* PdCu2Zn in P4/mmm: r2SCAN plasma frequency 6.44 eV, rms Fermi velocity 10.1 ×10⁵ m/s, resistivity times mean free path 12.6 ×10⁻¹⁶ Ω m², lowest plasma frequency 4.97 eV, highest plasma frequency 7.06 eV, resistivity times mean free path along best axis 10.8 ×10⁻¹⁶ Ω m²
* GaN(0001̄)–TiAl₃ interface: r2SCAN interface energy -1.17 J/m²
* La2Ir3Al9 in Cmcm: r2SCAN states at the Fermi level per eV per atom of its element (La 5d) 0.66, states at the Fermi level per eV per atom of its element (La 4f) 0.069, states at the Fermi level per eV per atom of its element (Ir 5d) 0.30, states at the Fermi level per eV per atom of its element (Al 3p) 0.24
* film of CuAl(112̄) (C2/m) on MoSi₂(101) (I4/mmm): r2SCAN+rVV10 work of separation 2.87 J/m², shortest distance across 2.28 Å, contact potential -0.708 eV
* CuSe3Br in Pmna: RPBE (remark: it relaxed far from the starting structure) formation energy -0.11 eV/atom
* BBeGaSe₄ in I4̄, #82, temperature: 300: r2SCAN+rVV10 lattice thermal conductivity in its best direction at 300 K by the Boltzmann equation in r2SCAN 19.95 W/(m K), mean lattice thermal conductivity with one isotope of each element at 300 K by the Boltzmann equation in r2SCAN 16.59 W/(m K), share of the heat-carrying phonons' scattering that is by four-phonon collisions at 300 K by the Boltzmann equation in r2SCAN 3.6 %, free path beyond which half of the heat is carried at 300 K by the Boltzmann equation in r2SCAN 134.9 nm, lattice thermal conductivity along a at 300 K by the Boltzmann equation in r2SCAN 13.61 W/(m K), lattice thermal conductivity along b at 300 K by the Boltzmann equation in r2SCAN 13.61 W/(m K)
* Hf4GaSi in P4/mcc: r2SCAN permittivity at 633 nm (ε1) 2.9, permittivity at 633 nm (ε2) 14
* AsIn₄NPSb in I4̄, #82: LDA formation energy -0.10 eV/atom